First-principles data

We ran r²SCAN on a Ti3Pt5 contact to SiGe(110) and found that its interfacial energy is 0.39 J/m2. When a K contact to AlSb(110) is calculated with r²SCAN, the interfacial energy is -0.57 J/m2.